hexagonal Y(OH)₃ was studied in r2SCAN, where its vibrational free energy (50 K) equals 165 meV/atom, its vibrational free energy (100 K) equals 164 meV/atom, its vibrational free energy (200 K) equals 158 meV/atom, its vibrational free energy (298 K) equals 146 meV/atom, its vibrational free energy (600 K) equals 80 meV/atom and its vibrational free energy (1000 K) equals -54 meV/atom.
Within r2SCAN, SrGaSbO (P6₃mc) is found to have a vibrational free energy (50 K) of 36 meV/atom, a vibrational free energy (100 K) of 31 meV/atom, a vibrational free energy (200 K) of 12 meV/atom, a vibrational free energy (298 K) of -17 meV/atom, a vibrational free energy (600 K) of -150 meV/atom and a vibrational free energy (1000 K) of -384 meV/atom.
NO3Br (P212121) was studied in r2SCAN+rVV10, where its vibrational free energy (50 K) equals 91 meV/atom, its vibrational free energy (100 K) equals 88 meV/atom, its vibrational free energy (200 K) equals 73 meV/atom, its vibrational free energy (298 K) equals 52 meV/atom, its vibrational free energy (600 K) equals -44 meV/atom and its vibrational free energy (1000 K) equals -222 meV/atom.
Ti4TaN4 (I4/m) was studied in r2SCAN, where its vibrational free energy (50 K) equals 70 meV/atom, its vibrational free energy (100 K) equals 69 meV/atom, its vibrational free energy (200 K) equals 63 meV/atom, its vibrational free energy (298 K) equals 49 meV/atom, its vibrational free energy (600 K) equals -29 meV/atom and its vibrational free energy (1000 K) equals -187 meV/atom.
Within r2SCAN, Al₂O₃ (Pbca) is found to have a vibrational free energy (50 K) of 93 meV/atom, a vibrational free energy (100 K) of 92 meV/atom, a vibrational free energy (200 K) of 89 meV/atom, a vibrational free energy (298 K) of 82 meV/atom, a vibrational free energy (600 K) of 27 meV/atom and a vibrational free energy (1000 K) of -98 meV/atom.
Within r2SCAN, Fe12CoGe3 (Pm-3m) is found to have a vibrational free energy (50 K) of 36 meV/atom, a vibrational free energy (100 K) of 34 meV/atom, a vibrational free energy (200 K) of 18 meV/atom, a vibrational free energy (298 K) of -7 meV/atom, a vibrational free energy (600 K) of -128 meV/atom and a vibrational free energy (1000 K) of -347 meV/atom.
Within r2SCAN+rVV10, BiGaAlSe₄ (P4/nnc) is found to have a vibrational free energy (50 K) of 29 meV/atom, a vibrational free energy (100 K) of 24 meV/atom, a vibrational free energy (200 K) of 1 meV/atom, a vibrational free energy (298 K) of -32 meV/atom, a vibrational free energy (600 K) of -178 meV/atom and a vibrational free energy (1000 K) of -430 meV/atom.
Sc₂Ir (Fd3̄m) was studied in r2SCAN, where its vibrational free energy (50 K) equals 29 meV/atom, its vibrational free energy (100 K) equals 24 meV/atom, its vibrational free energy (200 K) equals 4 meV/atom, its vibrational free energy (298 K) equals -28 meV/atom, its vibrational free energy (600 K) equals -168 meV/atom and its vibrational free energy (1000 K) equals -414 meV/atom.
BaCrSe₂F (P2₁/m) was studied in r2SCAN, where its vibrational free energy (50 K) equals 31 meV/atom, its vibrational free energy (100 K) equals 27 meV/atom, its vibrational free energy (200 K) equals 6 meV/atom, its vibrational free energy (298 K) equals -25 meV/atom, its vibrational free energy (600 K) equals -163 meV/atom and its vibrational free energy (1000 K) equals -406 meV/atom.
Within r2SCAN+U, Co2Pd2O7 (Fd-3m) is found to have a vibrational free energy (50 K) of 70 meV/atom, a vibrational free energy (100 K) of 69 meV/atom, a vibrational free energy (200 K) of 61 meV/atom, a vibrational free energy (298 K) of 46 meV/atom, a vibrational free energy (600 K) of -35 meV/atom and a vibrational free energy (1000 K) of -197 meV/atom.
Within r2SCAN, GaAl₃N₄ (P4̄3m) is found to have a vibrational free energy (50 K) of 94 meV/atom, a vibrational free energy (100 K) of 93 meV/atom, a vibrational free energy (200 K) of 89 meV/atom, a vibrational free energy (298 K) of 81 meV/atom, a vibrational free energy (600 K) of 23 meV/atom and a vibrational free energy (1000 K) of -105 meV/atom.
Within r2SCAN, TiNiSi-type MnCoGe is found to have a vibrational free energy (50 K) of 37 meV/atom, a vibrational free energy (100 K) of 34 meV/atom, a vibrational free energy (200 K) of 19 meV/atom, a vibrational free energy (298 K) of -6 meV/atom, a vibrational free energy (600 K) of -126 meV/atom and a vibrational free energy (1000 K) of -344 meV/atom.
Mn₃VO₈ (Cmc2₁) was studied in r2SCAN+U, where its vibrational free energy (50 K) equals 80 meV/atom, its vibrational free energy (100 K) equals 79 meV/atom, its vibrational free energy (200 K) equals 74 meV/atom, its vibrational free energy (298 K) equals 63 meV/atom, its vibrational free energy (600 K) equals -3 meV/atom and its vibrational free energy (1000 K) equals -146 meV/atom.
Within r2SCAN, BaGaAsO (P6₃mc) is found to have a vibrational free energy (50 K) of 37 meV/atom, a vibrational free energy (100 K) of 33 meV/atom, a vibrational free energy (200 K) of 14 meV/atom, a vibrational free energy (298 K) of -15 meV/atom, a vibrational free energy (600 K) of -146 meV/atom and a vibrational free energy (1000 K) of -377 meV/atom.
Ni₈Ge (I4/mmm) was studied in r2SCAN, where its vibrational free energy (50 K) equals 37 meV/atom, its vibrational free energy (100 K) equals 35 meV/atom, its vibrational free energy (200 K) equals 22 meV/atom, its vibrational free energy (298 K) equals -2 meV/atom, its vibrational free energy (600 K) equals -118 meV/atom and its vibrational free energy (1000 K) equals -331 meV/atom.
K₂SrV₄O₁₂ (P4/nbm) was studied in r2SCAN, where its vibrational free energy (50 K) equals 68 meV/atom, its vibrational free energy (100 K) equals 66 meV/atom, its vibrational free energy (200 K) equals 53 meV/atom, its vibrational free energy (298 K) equals 33 meV/atom, its vibrational free energy (600 K) equals -65 meV/atom and its vibrational free energy (1000 K) equals -250 meV/atom.